Simulation summary

YSc3O6 (space group P21/m); r2SCAN shifted to the HSE06 gap; principal refractive index at 589 nm (18° from a): 2.04; refractive index (589 nm, 36° from c): 2.09; refractive index n_b at 589 nm: 2.11
Hg₂ZnO₂(SeO₄) (space group #2); r2SCAN; number of electrons in occupied 5d states per Hg atom: 9.7; centroid of the occupied Hg 5d PDOS (E_VBM = 0): -5.24 eV; number of electrons in occupied 3d states per Zn atom: 9.9; centroid of the occupied Zn 3d PDOS (E_VBM = 0): -4.20 eV; number of electrons in occupied 4p states per Se atom: 1.4; centroid of the occupied Se 4p PDOS (E_VBM = 0): -5.93 eV
Hf2IrGa2 (space group P4/mnc); r2SCAN; total solar absorptance of an opaque surface: 49 %; visible light transmission (VLT) through a 10 nm film: 22 %; bandwidth of hyperbolic dispersion: 0.00 eV; average interband dielectric loss factor ε″ over the 800–2500 nm band: 23
SrCa₄Mg₂ (space group #65); r2SCAN; absolute value of eQV_zz/h at the magnesium nucleus: 5.60 MHz; position of the highest-frequency peak in the magnesium NQR spectrum: 1.67 MHz
IrIn₃F (space group #65); r2SCAN+rVV10; ε_2^inter(3 eV): 5.9; ε_2^inter(5 eV): 6.4
NpRh₃Zn₂ (space group #164); r2SCAN; saturation magnetization: 0.40 T; degree of spin polarisation at the Fermi energy: 54 %
Sr2Ag3Zn4Sn (space group P-4m2); r2SCAN; computed band gap including spin-orbit coupling: 0.00 eV
Be₂Hg₅Te₇ (space group #160); HISS; computed bandgap energy: 0.63 eV
Sr₇CaIr₂O₁₂ (space group #155); r2SCAN; elastic constant C11: 164 GPa; elastic constant C12: 81.1 GPa; elastic constant C13: 67.8 GPa; elastic constant C33: 232 GPa; elastic constant C44: 63.4 GPa; elastic constant C14: 5.3 GPa
CsNaOs₂O₈ (space group #164); r2SCAN; mean atoms-in-molecules (AIM) basin volume for Cs: 35.5 Å^3; mean atoms-in-molecules (AIM) basin volume for Na: 8.3 Å^3; mean atoms-in-molecules (AIM) basin volume for Os: 14.0 Å^3; mean atoms-in-molecules (AIM) basin volume for O: 19.6 Å^3
B2 CsBr; r2SCAN+rVV10; shortest Cs–Br bond length: 3.69 Å
NaCa₂ReO₆ (space group #14); r2SCAN; absolute value of eQV_zz/h at the calcium nucleus: 2.65 MHz; position of the highest-frequency peak in the calcium NQR spectrum: 0.516 MHz; EFG tensor eigenvalue V_zz for Re: -2.46 ×10²¹ V/m²; EFG asymmetry parameter η at the Re site: 0.81; absolute value of eQV_zz/h at the rhenium nucleus: 115 MHz; position of the highest-frequency peak in the rhenium NQR spectrum: 31.5 MHz
tetradymite (Bi2Te2S) (space group R-3m), interstitial H; r2SCAN+rVV10, against HSE06's band edges; formation energy of interstitial H⁺ with the Fermi level at the valence band maximum: 1.00 eV
Hf6WBi2 (space group P-62m); r2SCAN; number of electrons in occupied 5d states per Hf atom: 3.1; centre of gravity of the occupied Hf 5d states with respect to the Fermi energy: -1.96 eV; number of electrons in occupied 5d states per W atom: 5.1; centre of gravity of the occupied W 5d states with respect to the Fermi energy: -2.25 eV; number of electrons in occupied 6s states per Bi atom: 1.5; centre of gravity of the occupied Bi 6s states with respect to the Fermi energy: -12.01 eV
GaAl(BO₃)₂ (space group #148), temperature: 600 K; r2SCAN; frequency at 50% cumulative lattice thermal conductivity: 136 cm-1; frequency at 90% cumulative lattice thermal conductivity: 389 cm-1
KAgCl2 (space group Cmcm); r2SCAN; r2SCAN band gap without spin-orbit coupling: 2.67 eV
TlSn₂VBr₈ (space group #2); r2SCAN+U+rVV10; electron effective mass: 5.00 m0
Ag₃AuHg₂O₈ (space group #2), -1% [100] uniaxial strain; LDA; computed bandgap energy: 0.67 eV
Ti₀.₃₈₁Pt₀.₆₁₉Se₂ (space group #164), random-alloy phase; HSE06; computed bandgap energy: 0.94 eV
KSrUCl6 (space group P-31c); r2SCAN+U; abs(m_spin) on U (SOC): 2.62 μB; net spin magnetisation including spin-orbit coupling: 2.90 μB per formula unit
Rb₃ZnNi₂F₉ (space group #164); r2SCAN+U; bulk modulus B: 85 GPa
rock-salt CrN (100); r2SCAN+U; γ_surf: 1.78 J m⁻²
melt-quenched amorphous B₆₈H₃₂ (ρ = 1.469 g/cm³); r2SCAN+rVV10 (remark: a learned potential made the glass); modulus of elasticity: 80.682 GPa; average number of nearest neighbors per atom: 6.046; avg. bond length: 1.786 Å; formation energy E_f: 0.080 eV per atom; pressure P: -0.450 GPa
As2Te3O11 (space group P-1), holes; HSE06 with spin–orbit coupling; (PF/τ)_max (300 K): 7.9 ×10¹⁰ W/(m K² s); (PF/τ)_max (600 K): 17 ×10¹⁰ W/(m K² s); (PF/τ)_max (900 K): 21 ×10¹⁰ W/(m K² s)
V₈Ga₂C₃N₃ (space group #164); MS-PBEl (remark: doubtful: it includes the strain energy of another functional's geometry); formation energy from the elements: -0.68 eV per atom
BiOBr/GeBi₂Te₄ vdW heterojunction; HSE06 with r2SCAN's spin-orbit shift; computed bandgap of BiOBr: 3.08 eV
Sr₂(O₂)F₂ (001) (space group #12), F termination above Sr; r2SCAN; computed electronic band gap of the surface: 3.50 eV
C₁₄H₁₀IN (space group #9); r2SCAN+rVV10 shifted to the HSE06 gap; direct absorption edge (α = 1 μm⁻¹): 4.22 eV; computed absorption edge offset above E_g: 0.09 eV; direct absorption edge (α = 10 μm⁻¹): 4.22 eV; α_direct at λ = 589 nm: 0.00 per μm; ideal solar conversion efficiency of a 0.5 micron thick PV cell without phonon-assisted absorption: 0.0 %
VIr₂Zn (space group #123); PET-MAD-S 1.6 (machine-learned potential); softest optical mode frequency at q = 0 (negative if unstable): 85.30 cm-1
V5Co (space group Cmmm), -0.75% biaxial strain in the (001) plane; PET-OMat-S (machine-learned potential); V/N: 12.7 A^3/atom
NdIr₂Si₂ (space group #129); phonons alone in r2SCAN, at 300 K; r2SCAN electron mean free path at 300 K: 3.9 nm
InSb, +2.4% [110] uniaxial strain; PET-MAD-S 1.6 (machine-learned potential); softest optical mode frequency at q = 0 (negative if unstable): 170.6 cm-1